According to r²SCAN+U, monoclinic Mg15V2O18 (C2) has a net magnetic moment of 0.00 μB/formula unit.
At the HSE06 level, trigonal BaSr2MgSi2O8 (P-3m1) shows a total magnetic moment of 0.00 μB per formula unit.
At the r²SCAN+rVV10 level, Rb2AgSbCl6 (I4/m) shows a magnetic moment of 0.00 μB per formula unit.
At the HSE06 level, tetragonal Ca2CoSi2O7 (P-42_1m) shows a net moment per formula unit of 0.00 μB.
According to PBE, orthorhombic Cs3Mn2Fe4As6 (Immm) has a net moment per formula unit of 0.00 μB.
At the r²SCAN level, trigonal Tb2O2S (P-3m1) (remark: 4f moments left out) shows a total spin moment of 0.00 μB per formula unit.
At the r²SCAN level, orthorhombic CoIr2 (Immm) (remark: the magnetic order is undecided) shows a total magnetic moment per formula unit of 1.63 μB.
According to r²SCAN, Mo8MnCoPt2Ni4 (I4/mmm) (remark: another spin order may be lower) has a net magnetic moment of 1.84 μB/formula unit.